SevenNet-l3i5 (machine-learned potential) predicts that CaAl2C2 [P-3m1] has a volume of 13.2 A^3/atom.